Calculated properties

r²SCAN predicts that hexagonal AuGaO2 (space group No. 194) has a volume of the conventional unit cell of 96.24 Å³ and a number of atoms in the cell of 8.
HSE03 predicts that tetragonal Cu2FeI4 (space group No. 121) has a unit cell volume of 463.5 Å³, a number of formula units Z of 2 and a volume per atom of 33.10 Å³.